r2SCAN predicts that MnPd9Sn2 [P4/mmm, no. 123] has an energy above the convex hull of 14 meV/atom, a cohesive energy per atom of 4.33 eV per atom, a N(EF) of 0.58 per eV per atom, an unenhanced Sommerfeld coefficient γ of 16.4 mJ/(mol K²), a mass per unit volume of 11.06 g/cm^3 and a formation energy per atom including spin-orbit coupling of -0.436 eV per atom. r2SCAN predicts that Cr3NiP4 [Pm, no. 6] has an energy above the convex hull of 54 meV/atom, a cohesive energy per atom of 4.08 eV per atom, a N(EF) of 0.40 per eV per atom, an unenhanced Sommerfeld coefficient γ of 7.44 mJ/(mol K²) and a mass per unit volume of 5.55 g/cm^3. r2SCAN gives Ir5RhV2 [Amm2, no. 38] an energy above the convex hull of 0.0 meV/atom, a cohesive energy per atom of 6.84 eV per atom, a N(EF) of 0.38 per eV per atom, an unenhanced Sommerfeld coefficient γ of 7.12 mJ/(mol K²), a mass per unit volume of 17.64 g/cm^3 and a formation energy per atom including spin-orbit coupling of -0.537 eV per atom. r2SCAN predicts that Ag3Au2La4 [P-3m1, no. 164] has an energy above the convex hull of 69 meV/atom, a cohesive energy per atom of 3.95 eV per atom, a N(EF) of 0.71 per eV per atom, an unenhanced Sommerfeld coefficient γ of 15.12 mJ/(mol K²), a mass per unit volume of 9.09 g/cm^3 and a formation energy per atom including spin-orbit coupling of -0.503 eV per atom. r2SCAN+U predicts that Ce3Cl3NbO6 [P6_3/m, no. 176] has an energy above the convex hull of 0.0 meV/atom, a N(EF) of 0.92 per eV per atom, an unenhanced Sommerfeld coefficient γ of 28.1 mJ/(mol K²) and a mass per unit volume of 5.90 g/cm^3. r2SCAN predicts that In3La2Pt [P6_3/mmc, no. 194] has an energy above the convex hull of 131 meV/atom, a cohesive energy per atom of 4.21 eV per atom, a N(EF) of 0.48 per eV per atom, an unenhanced Sommerfeld coefficient γ of 6.72 mJ/(mol K²), a mass per unit volume of 9.17 g/cm^3 and a formation energy per atom including spin-orbit coupling of -0.750 eV per atom. r2SCAN gives Al4Pd13Y6 [Im-3m, no. 229] an energy above the convex hull of 0.0 meV/atom, a cohesive energy per atom of 4.97 eV per atom, a N(EF) of 0.35 per eV per atom, an unenhanced Sommerfeld coefficient γ of 19.1 mJ/(mol K²) and a mass per unit volume of 7.90 g/cm^3. r2SCAN predicts that Nb3Co2Si [Fd-3m] has an energy above the convex hull of 64 meV/atom, a cohesive energy per atom of 5.91 eV per atom, a N(EF) of 0.75 per eV per atom, an unenhanced Sommerfeld coefficient γ of 10.56 mJ/(mol K²) and a mass per unit volume of 8.16 g/cm^3. r2SCAN+rVV10 predicts that Ba3Ce2P6U [C2/m, no. 12] has an energy above the convex hull of 10 meV/atom, a cohesive energy per atom of 4.96 eV per atom, a N(EF) of 0.90 per eV per atom, an unenhanced Sommerfeld coefficient γ of 25.3 mJ/(mol K²), a mass per unit volume of 5.40 g/cm^3 and a formation energy per atom including spin-orbit coupling of -1.416 eV per atom. r2SCAN gives Ga5PdY3 [P-62m, no. 189] an energy above the convex hull of 2 meV/atom, a cohesive energy per atom of 4.23 eV per atom, a N(EF) of 0.26 per eV per atom, an unenhanced Sommerfeld coefficient γ of 5.58 mJ/(mol K²) and a mass per unit volume of 6.75 g/cm^3. r2SCAN gives CuNi15Zn4 [P4/mmm, no. 123] an energy above the convex hull of 29 meV/atom, a cohesive energy per atom of 4.05 eV per atom, a N(EF) of 0.69 per eV per atom, an unenhanced Sommerfeld coefficient γ of 32.4 mJ/(mol K²) and a mass per unit volume of 9.14 g/cm^3. r2SCAN predicts that AsAuHgPd4 [P4/mmm, no. 123] has an energy above the convex hull of 0.0 meV/atom, a cohesive energy per atom of 3.62 eV per atom, a N(EF) of 0.20 per eV per atom, an unenhanced Sommerfeld coefficient γ of 3.36 mJ/(mol K²), a mass per unit volume of 12.75 g/cm^3 and a formation energy per atom including spin-orbit coupling of -0.317 eV per atom. r2SCAN predicts that Ca3ScZn4 [P4/mmm, no. 123] has an energy above the convex hull of 26 meV/atom, a cohesive energy per atom of 2.28 eV per atom, a N(EF) of 0.60 per eV per atom, an unenhanced Sommerfeld coefficient γ of 11.28 mJ/(mol K²) and a mass per unit volume of 3.91 g/cm^3. r2SCAN gives La2Ni3Si2 [P2_1/c, no. 14] an energy above the convex hull of 0.0 meV/atom, a cohesive energy per atom of 5.16 eV per atom, a N(EF) of 0.55 per eV per atom, an unenhanced Sommerfeld coefficient γ of 9.10 mJ/(mol K²) and a mass per unit volume of 6.52 g/cm^3. r2SCAN gives Ga2Ti2Zr [P4/mbm, no. 127] an energy above the convex hull of 81 meV/atom, a cohesive energy per atom of 4.64 eV per atom, a N(EF) of 0.78 per eV per atom, an unenhanced Sommerfeld coefficient γ of 9.20 mJ/(mol K²) and a mass per unit volume of 6.21 g/cm^3. r2SCAN predicts that Mn3Pd7 [C2/m] has an energy above the convex hull of 8 meV/atom, a cohesive energy per atom of 4.25 eV per atom, a N(EF) of 0.51 per eV per atom, an unenhanced Sommerfeld coefficient γ of 12.1 mJ/(mol K²) and a mass per unit volume of 10.17 g/cm^3. r2SCAN predicts that Ca3Ir2C [C2/c] has an energy above the convex hull of 0.0 meV/atom, a cohesive energy per atom of 5.10 eV per atom, a N(EF) of 0.53 per eV per atom, an unenhanced Sommerfeld coefficient γ of 7.56 mJ/(mol K²), a mass per unit volume of 6.70 g/cm^3 and a formation energy per atom including spin-orbit coupling of -0.407 eV per atom. r2SCAN predicts that ScPt2Sn2 [P21/m] has an energy above the convex hull of 56 meV/atom, a cohesive energy per atom of 5.23 eV per atom, a N(EF) of 0.36 per eV per atom, an unenhanced Sommerfeld coefficient γ of 4.20 mJ/(mol K²), a mass per unit volume of 10.81 g/cm^3 and a formation energy per atom including spin-orbit coupling of -0.826 eV per atom. r2SCAN predicts that AlSc4Zn3 [R-3m, no. 166] has an energy above the convex hull of 0.0 meV/atom, a cohesive energy per atom of 3.44 eV per atom, a N(EF) of 0.70 per eV per atom, an unenhanced Sommerfeld coefficient γ of 13.28 mJ/(mol K²) and a mass per unit volume of 4.47 g/cm^3. r2SCAN gives IrTi2 [Cmcm, no. 63] an energy above the convex hull of 20 meV/atom, a cohesive energy per atom of 6.26 eV per atom, a N(EF) of 0.60 per eV per atom, an unenhanced Sommerfeld coefficient γ of 4.23 mJ/(mol K²), a mass per unit volume of 10.48 g/cm^3 and a formation energy per atom including spin-orbit coupling of -0.758 eV per atom. r2SCAN gives SrCa3Au2 [C2/m] an energy above the convex hull of 57 meV/atom, a cohesive energy per atom of 3.06 eV per atom, a N(EF) of 0.67 per eV per atom, an unenhanced Sommerfeld coefficient γ of 9.42 mJ/(mol K²), a mass per unit volume of 5.21 g/cm^3 and a formation energy per atom including spin-orbit coupling of -0.585 eV per atom. r2SCAN predicts that Ga2NbZn [I-4m2, no. 119] has an energy above the convex hull of 57 meV/atom, a cohesive energy per atom of 3.67 eV per atom, a N(EF) of 0.31 per eV per atom, an unenhanced Sommerfeld coefficient γ of 2.92 mJ/(mol K²) and a mass per unit volume of 7.92 g/cm^3. r2SCAN gives Al2CeEuO6 [Imm2, no. 44] an energy above the convex hull of 0.0 meV/atom, a cohesive energy per atom of 6.51 eV per atom, a N(EF) of 1.00 per eV per atom, an unenhanced Sommerfeld coefficient γ of 23.5 mJ/(mol K²) and a mass per unit volume of 6.96 g/cm^3. r2SCAN gives MgPdAuZn [Pmmm] an energy above the convex hull of 60 meV/atom, a cohesive energy per atom of 3.22 eV per atom, a N(EF) of 0.32 per eV per atom, an unenhanced Sommerfeld coefficient γ of 3.00 mJ/(mol K²), a mass per unit volume of 10.5 g/cm^3 and a formation energy per atom including spin-orbit coupling of -0.548 eV per atom. r2SCAN gives Fe3GaGe2Zr3 [P-62m, no. 189] an energy above the convex hull of 51 meV/atom, a cohesive energy per atom of 5.16 eV per atom, a N(EF) of 0.70 per eV per atom, an unenhanced Sommerfeld coefficient γ of 14.85 mJ/(mol K²) and a mass per unit volume of 7.40 g/cm^3. r2SCAN predicts that Sr3Al2SbO9 [P-3m1] has an energy above the convex hull of 37 meV/atom, a cohesive energy per atom of 5.52 eV per atom, a N(EF) of 0.23 per eV per atom, an unenhanced Sommerfeld coefficient γ of 8.1 mJ/(mol K²), a mass per unit volume of 5.60 g/cm^3 and a formation energy per atom including spin-orbit coupling of -2.803 eV per atom. r2SCAN predicts that Pt8Cu2In [C2/m] has an energy above the convex hull of 47 meV/atom, a cohesive energy per atom of 5.26 eV per atom, a N(EF) of 0.70 per eV per atom, an unenhanced Sommerfeld coefficient γ of 18.1 mJ/(mol K²), a mass per unit volume of 18.09 g/cm^3 and a formation energy per atom including spin-orbit coupling of -0.186 eV per atom. r2SCAN predicts that La2Pt3Sb [Fmmm, no. 69] has an energy above the convex hull of 83 meV/atom, a cohesive energy per atom of 5.74 eV per atom, a N(EF) of 0.22 per eV per atom, an unenhanced Sommerfeld coefficient γ of 3.12 mJ/(mol K²), a mass per unit volume of 11.2 g/cm^3 and a formation energy per atom including spin-orbit coupling of -1.139 eV per atom. r2SCAN gives MnPd5Sn3 [P6_3/mcm, no. 193] an energy above the convex hull of 46 meV/atom, a cohesive energy per atom of 4.20 eV per atom, a N(EF) of 0.28 per eV per atom, an unenhanced Sommerfeld coefficient γ of 5.94 mJ/(mol K²), a mass per unit volume of 10.26 g/cm^3 and a formation energy per atom including spin-orbit coupling of -0.471 eV per atom. r2SCAN gives AlCoMnRu [F-43m, no. 216] an energy above the convex hull of 47 meV/atom, a cohesive energy per atom of 4.87 eV per atom, a N(EF) of 0.40 per eV per atom, an unenhanced Sommerfeld coefficient γ of 3.80 mJ/(mol K²) and a mass per unit volume of 7.97 g/cm^3. r2SCAN predicts that BaGa2Ni4Y2 [C2/m, no. 12] has an energy above the convex hull of 83 meV/atom, a cohesive energy per atom of 4.26 eV per atom, a N(EF) of 0.68 per eV per atom, an unenhanced Sommerfeld coefficient γ of 14.40 mJ/(mol K²) and a mass per unit volume of 6.65 g/cm^3. r2SCAN predicts that AlCu4Ge3La2 [P-4m2, no. 115] has an energy above the convex hull of 23 meV/atom, a cohesive energy per atom of 4.44 eV per atom, a N(EF) of 0.37 per eV per atom, an unenhanced Sommerfeld coefficient γ of 8.7 mJ/(mol K²) and a mass per unit volume of 7.14 g/cm^3.